First-principles data

Q: What does HSE06 give for monoclinic SmAlGe2O7 (P21/c, No. 14)?
A: The cell volume is 527.1 Å³ and the number of atoms in the cell is 44.

Task: estimate the PET-OMAD-S (machine-learned potential) result for rhombohedral ScAl3BN5 (R3m, No. 160).
Answer: unit cell volume (hexagonal axes, Z = 3) 308.5 Å³ and volume per atom 10.28 Å³

Q: What does PET-OMat-S (machine-learned potential) give for trigonal InMnGaF6 (P312, No. 149)?
A: The volume of the conventional unit cell (9 atoms) is 156.0 Å³.

Task: estimate the HSE06 result for Mo3N (R-3c).
Answer: volume of the unit cell (hexagonal axes, Z = 6) 309.4 Å³

Task: estimate the r2SCAN result for orthorhombic Ca3MgS4 (Cmmm, No. 65).
Answer: conventional cell volume 348.7 Å³, number of formula units Z 2 and volume per atom 21.80 Å³

Q: What does PBE0 give for rhombohedral CrF3 (R-3c, No. 167)?
A: The conventional cell volume (hexagonal axes, 24 atoms) is 298.3 Å³.

Q: What does r2SCAN+D3(BJ) give for monoclinic C3H9ClSn (P21/m, No. 11)?
A: The unit cell volume (28 atoms) is 323.7 Å³.

Q: What does r2SCAN give for cubic Mg6Ni16P7 (Fm-3m, No. 225)?
A: The unit cell volume (116 atoms) is 1360 Å³ and the volume per atom is 11.72 Å³.

Task: estimate the AM05 result for orthorhombic BaBr2 (Pnma).
Answer: unit cell volume (12 atoms) 408.4 Å³

Task: estimate the PBEsol result for monoclinic NbCu (P2/m, No. 10).
Answer: cell volume 86.89 Å³ and number of atoms in the cell 6

Task: estimate the PBEsol result for hexagonal Ru3GaGe2 (P-6m2, No. 187).
Answer: unit-cell volume (6 atoms) 98.67 Å³

Task: estimate the PBE result for WZ AlAs.
Answer: unit-cell volume (4 atoms) 93.97 Å³

Task: estimate the PET-OMAD-S (machine-learned potential) result for tetragonal HfNb2Mo5 (I4/mmm, No. 139).
Answer: unit cell volume (16 atoms) 261.0 Å³

Task: estimate the r2SCAN result for monoclinic K2HOCl (P21/m, No. 11).
Answer: unit cell volume (Z = 2) 209.5 Å³

Task: estimate the PET-MAD-S 1.6 (machine-learned potential) result for tetragonal La2WO6 (I-42m, No. 121).
Answer: unit cell volume 298.0 Å³ and number of atoms in the cell 18

Task: estimate the HSE06 result for orthorhombic Cu2SiS3 (Cmc21, No. 36).
Answer: unit-cell volume 428.6 Å³, number of atoms in the cell 24 and volume per atom 17.86 Å³

Task: estimate the PBEsol result for hcp Zr.
Answer: cell volume V (2 atoms) 44.98 Å³ and volume per atom 22.49 Å³

Q: What does PBEsol give for orthorhombic Mn5Pt (Pmmm, No. 47)?
A: The conventional cell volume is 67.28 Å³, the number of formula units Z is 1 and the volume per atom is 11.21 Å³.

Task: estimate the PBEsol result for monoclinic AuAsO2 (C2/m, No. 12).
Answer: unit cell volume 235.5 Å³, number of formula units Z 4 and volume per atom 14.72 Å³

Task: estimate the r2SCAN+D3(BJ) result for monoclinic MgGeO3 (P21/m, No. 11).
Answer: volume of the conventional unit cell (Z = 2) 118.4 Å³ and volume per atom 11.84 Å³

Task: estimate the r2SCAN result for tetragonal NdMn12 (I-4m2, No. 119).
Answer: conventional cell volume 428.0 Å³, number of formula units Z 2 and volume per atom 16.46 Å³

Q: What does r2SCAN give for MoSi2-type Zr2Pd (I4/mmm)?
A: The conventional cell volume is 120.1 Å³ and the number of formula units Z is 2.

Q: What does r2SCAN give for cubic Zn4B6O12Se (I-43m, No. 217)?
A: The unit cell volume (46 atoms) is 451.7 Å³.

Task: estimate the PBEsol result for orthorhombic BaZn2Al5 (Immm, No. 71).
Answer: volume of the unit cell 313.1 Å³, number of formula units Z 2 and volume per atom 19.57 Å³